r2SCAN run on Sc4PdGaAl2 in R-3m finished: interband contribution to ε_2 at 0.5 eV = 38, interband contribution to ε_2 at 0.75 eV = 31, interband contribution to ε_2 at 1 eV = 27, interband contribution to ε_2 at 1.25 eV = 22, interband contribution to ε_2 at 1.5 eV = 21, interband contribution to ε_2 at 2 eV = 18